DFT results

crystal; symmetry; method; result
OsNpCsO6; Imma, orthorhombic; DFT (r2SCAN); "Vzz(Cs) -0.27 ×10²¹ V/m²; magnitude of the Cs quadrupole coupling constant 0.022 MHz; highest-frequency Cs NQR line 0.004 MHz"
HgPbCs2O4; C2, monoclinic; DFT (r2SCAN); "Vzz(Pb) -44.3 ×10²¹ V/m²; asymmetry parameter of the electric field gradient at Pb 0.25"
K4GeBr6; P4/mnc, tetragonal; r2SCAN+rVV10; "Vzz(K) -1.23 ×10²¹ V/m²; asymmetry parameter of the electric field gradient at K 0.54; magnitude of the K quadrupole coupling constant 1.79 MHz; highest-frequency K NQR line 0.937 MHz; Vzz(Ge) -5.54 ×10²¹ V/m²; asymmetry parameter of the electric field gradient at Ge 0.00"
Sr2CdAs2; Cmc21; r2SCAN+rVV10; "Vzz(Cd) 4.98 ×10²¹ V/m²; asymmetry parameter of the electric field gradient at Cd 0.91"
pyrochlore Pt2Y2O7; -; DFT (r2SCAN); "Vzz(Y) -9.72 ×10²¹ V/m²; asymmetry parameter of the electric field gradient at Y 0.00"
KPrSiSe4; P21; r2SCAN+rVV10; "Vzz(K) 0.82 ×10²¹ V/m²; asymmetry parameter of the electric field gradient at K 0.41; magnitude of the K quadrupole coupling constant 1.20 MHz; highest-frequency K NQR line 0.615 MHz; Vzz(Si) -0.90 ×10²¹ V/m²; asymmetry parameter of the electric field gradient at Si 0.50"
PbSbO2Br; Cmcm, orthorhombic; DFT (r2SCAN); "Vzz(Pb) -1.68 ×10²¹ V/m²; asymmetry parameter of the electric field gradient at Pb 0.02; Vzz(Sb) -27.3 ×10²¹ V/m²; asymmetry parameter of the electric field gradient at Sb 0.21; magnitude of the Sb quadrupole coupling constant 359 MHz; highest-frequency Sb NQR line 107 MHz"
MnLa2C2; C2/m, monoclinic; DFT (r2SCAN); "Vzz(Mn) -8.59 ×10²¹ V/m²; asymmetry parameter of the electric field gradient at Mn 0.77; magnitude of the Mn quadrupole coupling constant 68.6 MHz; highest-frequency Mn NQR line 18.8 MHz"